Calculated properties

| Crystal | Symmetry | Method | Remark | Result |
|---|---|---|---|---|
| ZrPdGe | Pnma | DFT-r2SCAN | - | unit cell volume 205.6 Å³; number of atoms in the cell 12; volume per atom 17.13 Å³ |
| γ-CuI | F-43m, #216 | r²SCAN+rVV10 | - | volume of the conventional unit cell 213.9 Å³; number of formula units Z 4; volume per atom 26.74 Å³ |
| ordered TiSi0.25Ge0.75 | Cm, #8 | DFT-PBEsol | - | unit cell volume 267.3 Å³; number of atoms in the cell 16 |
| NbO7Y3 | Cmcm, #63 | MACE-MPA-0+D3(BJ) (machine-learned potential) | - | unit-cell volume 588.4 Å³; number of formula units Z 4; volume per atom 13.37 Å³ |
| Ga2Pt4ScTa | P-6m2, #187 | DFT-HSE06 | - | unit cell volume 132.8 Å³; number of formula units Z 1 |
| Mn3Si2Te6 | P-31c, #163 | MACE-MPA-0 (machine-learned potential) | not the ground state | unit cell volume 620.6 Å³; number of formula units Z 2; volume per atom 28.21 Å³ |
| ordered Sb2S1.5Te1.5 | Cm, #8 | PET-OMat-S+D3(BJ) (machine-learned potential) | - | unit cell volume 554.9 Å³; number of atoms in the cell 20 |
| Al3Ti4 | Cmmm, #65 | DFT-PBEsol | - | unit cell volume 222.5 Å³; number of formula units Z 2 |